Computed values

crystal	symmetry	functional	result
CaLaCo	Cmcm, orthorhombic	r2SCAN meta-GGA	energy above hull 73 meV/atom; cohesive energy 3.55 eV/atom; states at Fermi level 0.73 per eV per atom; unenhanced Sommerfeld coefficient 5.13 mJ/(mol K²); density 4.20 g/cm³
Ba2SrAg3Bi4	P-4m2, tetragonal	r²SCAN+rVV10	energy above hull 74 meV/atom; cohesive energy 3.23 eV/atom; states at Fermi level 0.14 per eV per atom; unenhanced Sommerfeld coefficient 3.4 mJ/(mol K²); density 7.98 g/cm³; formation energy with spin-orbit coupling -0.603 eV/atom
SrAg2In3	C2/m	r2SCAN meta-GGA	energy above hull 29 meV/atom; cohesive energy 2.77 eV/atom; states at Fermi level 0.33 per eV per atom; unenhanced Sommerfeld coefficient 4.68 mJ/(mol K²); density 7.14 g/cm³
YAu2Zn	Pnma, orthorhombic	r2SCAN meta-GGA	energy above hull 31 meV/atom; cohesive energy 3.81 eV/atom; states at Fermi level 0.55 per eV per atom; unenhanced Sommerfeld coefficient 5.20 mJ/(mol K²); density 11.51 g/cm³; formation energy with spin-orbit coupling -0.723 eV/atom
ZrZnGa6	Cmmm	r2SCAN meta-GGA	energy above hull 137 meV/atom; cohesive energy 3.15 eV/atom; states at Fermi level 0.32 per eV per atom; unenhanced Sommerfeld coefficient 6.08 mJ/(mol K²); density 6.88 g/cm³
La2Ir3Ga	R-3m	r2SCAN meta-GGA	energy above hull 16 meV/atom; cohesive energy 6.15 eV/atom; states at Fermi level 0.39 per eV per atom; unenhanced Sommerfeld coefficient 5.52 mJ/(mol K²); density 13.36 g/cm³; formation energy with spin-orbit coupling -0.786 eV/atom
CaNiO3	I4/mcm, tetragonal	r²SCAN+U	energy above hull 113 meV/atom; states at Fermi level 0.23 per eV per atom; unenhanced Sommerfeld coefficient 2.75 mJ/(mol K²); density 4.69 g/cm³
Ac2Mg6Si3	P-62m, hexagonal	r2SCAN meta-GGA	energy above hull 0.0 meV/atom; cohesive energy 3.22 eV/atom; states at Fermi level 0.12 per eV per atom; unenhanced Sommerfeld coefficient 3.2 mJ/(mol K²); density 4.26 g/cm³; formation energy with spin-orbit coupling -0.367 eV/atom
Ba2Ir4In13	Cmc2_1, orthorhombic	r2SCAN meta-GGA	energy above hull 0.0 meV/atom; cohesive energy 3.78 eV/atom; states at Fermi level 0.29 per eV per atom; unenhanced Sommerfeld coefficient 12.9 mJ/(mol K²); density 9.30 g/cm³; formation energy with spin-orbit coupling -0.422 eV/atom
Ti6CO2N3	C2/m, monoclinic	r2SCAN meta-GGA	energy above hull 14 meV/atom; cohesive energy 6.73 eV/atom; states at Fermi level 0.45 per eV per atom; unenhanced Sommerfeld coefficient 12.8 mJ/(mol K²); density 5.32 g/cm³
Ag2SeBr5	Cmcm, orthorhombic	r²SCAN+rVV10	energy above hull 67 meV/atom; cohesive energy 2.28 eV/atom; states at Fermi level 0.06 per eV per atom; unenhanced Sommerfeld coefficient 1.20 mJ/(mol K²); density 5.10 g/cm³
Sc2HfGa	P4/mmm, tetragonal	r2SCAN meta-GGA	energy above hull 96 meV/atom; cohesive energy 4.63 eV/atom; states at Fermi level 0.86 per eV per atom; unenhanced Sommerfeld coefficient 8.16 mJ/(mol K²); density 6.69 g/cm³; formation energy with spin-orbit coupling -0.314 eV/atom
VFe2Rh	P4/mmm, tetragonal	r2SCAN meta-GGA	energy above hull 60 meV/atom; cohesive energy 5.04 eV/atom; states at Fermi level 0.73 per eV per atom; unenhanced Sommerfeld coefficient 6.88 mJ/(mol K²); density 8.60 g/cm³
La2Pt3CuGe4	P-4m2, tetragonal	r2SCAN meta-GGA	energy above hull 0.0 meV/atom; cohesive energy 5.37 eV/atom; states at Fermi level 0.44 per eV per atom; unenhanced Sommerfeld coefficient 10.4 mJ/(mol K²); density 10.51 g/cm³; formation energy with spin-orbit coupling -0.925 eV/atom
VMn4Ga	C2/m	r2SCAN meta-GGA	energy above hull 17 meV/atom; cohesive energy 3.59 eV/atom; states at Fermi level 0.47 per eV per atom; unenhanced Sommerfeld coefficient 6.60 mJ/(mol K²); density 6.58 g/cm³
SnGeAsP	P3m1, trigonal	r²SCAN+rVV10	energy above hull 105 meV/atom; cohesive energy 3.49 eV/atom; states at Fermi level 0.03 per eV per atom; unenhanced Sommerfeld coefficient 0.28 mJ/(mol K²); density 5.19 g/cm³; formation energy with spin-orbit coupling 0.046 eV/atom